DFT results

| Crystal | Space group | Theory | Root-mean-square Fermi velocity [×10⁶ m/s] | Logarithmic moment ωln of the Eliashberg function [meV] | Coupling-weighted RMS phonon energy [meV] | Electron-phonon coupling constant λ times mean square phonon energy [meV²] | Energy below which phonons contribute 50% of the EPC constant λ [meV] | Highest phonon energy ħω_max [meV] |
|---|---|---|---|---|---|---|---|---|
| LiNi2P2 | I4/mmm | r²SCAN | 0.46 | 21 | 28 | 300 | 20 | 60 |
| Zr6C5O | C2/m | r²SCAN | 0.74 | 40 | 50 | 910 | 44 | 81 |